Cs2CaH4 (I4/mmm, no. 139) by HSE → theoretical minimum direct energy gap 4.08 eV
SrGa4 (I4/mmm, no. 139) by r²SCAN → perceptual lightness L* 81, redness (a*) 1, colour coordinate b* -2, chroma (C*ab) 2
GaAl3P4 (P-43m), Ga on Al's site, in the growth that favours it most by r2SCAN with HSE06 band edges → defect formation energy at the valence band maximum (q = 0) 0.01 eV
La3Y13O24 (C2, no. 5) by r²SCAN → effective e33 along the optimum direction 0.15 C/m², maximum longitudinal piezoelectric strain coefficient 1.0 pC/N, largest shear component of the piezoelectric strain tensor 1.8 pC/N, hydrostatic piezoelectric strain coefficient (magnitude) 0.5 pC/N, highest longitudinal piezoelectric coefficient g 8.1 mV m/N, highest electromechanical coupling constant K² (thickness mode) 0.1 %
HfZrSb (I4/mmm) by r²SCAN → perceptual lightness L* 75, redness (a*) 4, colour coordinate b* 8, chroma (C*ab) 9
SrZrSi2O7 (P21/c, no. 14) by r²SCAN → bulk modulus B0 108 GPa
Pd3AuAl2 (P21/m, no. 11) by r²SCAN → Fermi-level DOS projected onto Pd 4d orbitals (per eV per Pd atom) 0.14, Fermi-level DOS projected onto Au 5d orbitals (per eV per Au atom) 0.069, Fermi-level DOS projected onto Al 3p orbitals (per eV per Al atom) 0.27
K3Co2H9 (P63/mmc) by HSE → theoretical E_gap 3.90 eV